Simulation summary

Calculations on a S substitutional on Hf in non-crystalline HfO (atomic ratio Hf:O = 33.3:66.7) with HSE06 (remark: this method missed its lab check; a learned potential made the glass; only 3 of 6 sites gave a value) yield a site-to-site standard deviation of the vertical transition level (0 → +1) relative to the valence band maximum of 0.29 eV.
Calculations on a Cd substitutional on Si in non-crystalline SiO (atomic ratio Si:O = 33.3:66.7) with HSE06 (remark: this method missed its lab check; a learned potential made the glass; HSE06 spreads holes too much in silica; often inside a band) yield a site-to-site standard deviation of the vertical transition level (0 → -1) relative to the valence band maximum of 0.30 eV.
Calculations on an As substitutional on Ge in non-crystalline GeO (atomic ratio Ge:O = 33.3:66.7) with HSE06 (remark: this method missed its lab check; a learned potential made the glass; often inside a band) yield a site-to-site standard deviation of the vertical transition level (0 → -1) relative to the valence band maximum of 0.63 eV.
Calculations on interstitial Cu in amorphous Y2O3 with HSE06 (remark: this method missed its lab check; a learned potential made the glass) yield a site-to-site standard deviation of the vertical transition level (+3 → +2) relative to the valence band maximum of 0.24 eV, a site-to-site standard deviation of the vertical transition level (+2 → +1) relative to the valence band maximum of 0.41 eV, a site-to-site standard deviation of the vertical transition level (+1 → +2) relative to the valence band maximum of 0.27 eV, a site-to-site standard deviation of the vertical transition level (0 → +1) relative to the valence band maximum of 0.39 eV, a site-to-site standard deviation of the vertical transition level (0 → -1) relative to the valence band maximum of 0.16 eV and a site-to-site standard deviation of the vertical transition level (-1 → 0) relative to the valence band maximum of 0.28 eV.
Calculations on an interstitial N atom in non-crystalline TaO (atomic ratio Ta:O = 28.6:71.4) with HSE06 (remark: this method missed its lab check; a learned potential made the glass) yield a site-to-site standard deviation of the vertical transition level (-3 → -2) relative to the valence band maximum of 0.19 eV.
Calculations on an Au substitutional on In in non-crystalline InGaZnO (atomic ratio In:Ga:Zn:O = 14.3:14.3:14.3:57.1) with HSE06 (remark: this method missed its lab check; a learned potential made the glass; only 2 of 6 sites gave a value) yield a site-to-site standard deviation of the vertical transition level (0 → +1) relative to the valence band maximum of 0.25 eV and a site-to-site standard deviation of the vertical transition level (0 → -1) relative to the valence band maximum of 0.02 eV.
Calculations on an interstitial H atom in non-crystalline ZrAlO (atomic ratio Zr:Al:O = 18.2:18.2:63.6) with HSE06 (remark: this method missed its lab check; a learned potential made the glass) yield a site-to-site standard deviation of the vertical transition level (-1 → 0) relative to the valence band maximum of 0.21 eV.